Computed values

CoNi2Si6 in Cmcm, no. 63, spin-orbit: if heavy by r²SCAN → resistivity at 300 K of a square wire 8 nm wide in r2SCAN, with any correction for spin-orbit coupling 24.9 μΩ cm